Simulation summary

r2SCAN+rVV10 run on BaAuCu₂ (R-3m) finished: unit-cell volume (hexagonal axes) = 271.7 Å³, number of atoms in the cell = 12